DFT results

Sm2O3 [C2/m] by LAK => unit-cell volume 463.5 Å³, number of atoms in the cell 30
Fe3Pd2Pt2 [C2/m] by r²SCAN => unit-cell volume 197.0 Å³, number of atoms in the cell 14
Li4BaBi2 [R-3m] by r2SCAN+D3(BJ) => unit-cell volume (hexagonal axes, 21 atoms) 534.4 Å³
SrPd4Te2 [P42/mnm] by r²SCAN => unit-cell volume (14 atoms) 287.0 Å³, volume per atom 20.50 Å³
NaLa2TaO6 [R3] by PBEsol => unit-cell volume (hexagonal axes, Z = 3) 421.1 Å³
beta-HfMo2O8 by r²SCAN => unit-cell volume (44 atoms) 564.0 Å³, volume per atom 12.82 Å³
3C-SiC by PBEsol => unit-cell volume (8 atoms) 82.70 Å³, volume per atom 10.34 Å³
Li2ZrCl6 [R-3] by r2SCAN+rVV10 => unit-cell volume (hexagonal axes, 27 atoms) 602.9 Å³, volume per atom 22.33 Å³
V2SI2 [I4/mmm] by r2SCAN+rVV10 => unit-cell volume 270.8 Å³, number of formula units Z 2
Be2SiO4 [I-4] by r²SCAN => unit-cell volume 119.1 Å³, number of atoms in the cell 14
Cs2CuGaCl6 [P-3m1] by PBEsol => unit-cell volume 265.1 Å³, number of formula units Z 1, volume per atom 26.51 Å³
Li2Ni3O3F2 [I4/mmm] by r2SCAN+U => unit-cell volume 176.8 Å³, number of atoms in the cell 20
Cs2Sc2SO3 [R-3m] by PBE => unit-cell volume (hexagonal axes, 24 atoms) 662.0 Å³
Sr2ZnGeS5 [Cmce] by r²SCAN => unit-cell volume 1731 Å³, number of formula units Z 8
MgLaPd2 [P4/mmm] by WC => unit-cell volume (4 atoms) 78.87 Å³
moschelite (HgI) by r2SCAN+D3(BJ) => unit-cell volume 287.1 Å³, number of atoms in the cell 8
Ta6Cu3Pd [Amm2] by r²SCAN => unit-cell volume (Z = 2) 318.1 Å³, volume per atom 15.90 Å³
Na2BeB2O5 [C2] by r²SCAN => unit-cell volume (Z = 2) 226.8 Å³, volume per atom 11.34 Å³
VAs2 [P6422] by PET-OMat-S (machine-learned potential) => unit-cell volume 141.0 Å³, number of atoms in the cell 9
Ga3Al3Sb4As2 [Pmm2] by PET-OMat-S (machine-learned potential) => unit-cell volume 335.0 Å³, number of atoms in the cell 12, volume per atom 27.91 Å³
Th4Ge3Bi [Pm-3m] by r2SCAN+rVV10 => unit-cell volume 236.6 Å³, number of atoms in the cell 8
Y8Ru2CoNi [P422] by LDA => unit-cell volume (Z = 1) 266.8 Å³, volume per atom 22.23 Å³
V4Mo2MnFe [Pmm2] by PET-OMat-S (machine-learned potential) => unit-cell volume (Z = 1) 105.8 Å³, volume per atom 13.23 Å³
In4NP3 [P3m1] by PBEsol => unit-cell volume 182.1 Å³, number of formula units Z 1